Simulation summary

LaRhAuSi2 (I-4m2) by r²SCAN => interband ε2 (0.5 eV) 56, interband ε2 (0.75 eV) 48, interband ε2 (1 eV) 26, interband ε2 (1.25 eV) 17, interband ε2 (1.5 eV) 14, interband ε2 (2 eV) 12
NaLi3(NH2)4 (I-4), p-type conduction by r²SCAN with spin–orbit coupling (remark: The holes are so heavy that they may hop rather than move in bands, which the calculation assumes) => Seebeck coefficient at 600 K (doping 1e+18 per cm³) 866 μV/K, Seebeck coefficient at 600 K (doping 1e+19 per cm³) 667 μV/K, Seebeck coefficient at 600 K (doping 1e+20 per cm³) 469 μV/K, Seebeck coefficient at 600 K (doping 1e+21 per cm³) 269 μV/K
LiCePO (P4/nmm) by r²SCAN shifted to the HSE06 gap => refractive index at 589 nm (across c) 2.07, refractive index at 589 nm (along c) 2.32
Y3AlN (Pm-3m), Ga replacing Al, 1 in 7 by optPBE-vdW => density of states within about 0.4 eV of the Fermi level 0.396 states/eV per atom